Simulation summary

Calculations on NaCaPuCl6 [#163] with r²SCAN+U yield a magnetic moment of 5.00 μB/formula unit.